Computed values

Q: What does BEEF-vdW give for As4 Mg2 Si1 Sn1 (#82)?
A: The unit-cell volume is 424.9 Å³ and the number of formula units Z is 2.

Task: estimate the vdW-DF-cx result for SnSe2 (R-3m).
Answer: unit-cell volume (hexagonal axes) 246.5 Å³ and number of formula units Z 3

Q: What does PBEsol give for Nb1 O12 Ta5 Zr2 (#1)?
A: The unit-cell volume is 276.0 Å³ and the number of atoms in the cell is 20.

Task: estimate the r2SCAN result for Ge1 Sn11 (#157).
Answer: volume of the conventional unit cell 410.0 Å³ and number of formula units Z 1

Q: What does HSE12s give for Hf1 N1 Sc1 (#187)?
A: The cell volume is 92.87 Å³ and the number of formula units Z is 2.

Q: What does PBE give for LaO2 (Fm-3m)?
A: The volume of the unit cell (12 atoms) is 192.1 Å³ and the volume per atom is 16.01 Å³.

Task: estimate the r2SCAN result for ordered HgSe$_{0.25}$S$_{0.75}$ (#65).
Answer: conventional cell volume (16 atoms) 348.8 Å³

Q: What does r2SCAN+SOC give for HfTiNbN3 (I4mm)?
A: The unit cell volume is 129.1 Å³ and the number of atoms in the cell is 12.

Q: What does PBE+U give for Mn4BiB3O10 (Cm)?
A: The volume of the conventional unit cell (Z = 2) is 419.0 Å³.

Q: What does r2SCAN+rVV10 give for Ni3 Ta1 (#59)?
A: The volume of the unit cell (8 atoms) is 95.04 Å³ and the volume per atom is 11.88 Å³.

Task: estimate the r2SCAN+U result for O8 P2 Ti1 Yb1 (#12).
Answer: cell volume (24 atoms) 289.7 Å³

Q: What does HSE06+D3 give for C2 O5 Zr1 (#2)?
A: The volume of the conventional unit cell is 844.8 Å³ and the number of formula units Z is 8.

Task: estimate the MACE-MPA-0 (machine-learned potential) result for Ba2 O9 Sr1 Zr3 (#164).
Answer: cell volume V (Z = 1) 228.1 Å³

Q: What does PET-MAD-S 1.6 (machine-learned potential) give for Bi2 Cs2 Hg1 Rb2 (#166)?
A: The volume of the unit cell (hexagonal axes) is 1166 Å³ and the number of atoms in the cell is 21.

Task: estimate the r2SCAN+U result for BaCu2Ge2O7 (Pnma).
Answer: volume of the conventional unit cell (Z = 4) 667.7 Å³

Q: What does LDA give for NiSi2P3 (Imm2)?
A: The unit cell volume is 199.0 Å³, the number of formula units Z is 2 and the volume per atom is 16.58 Å³.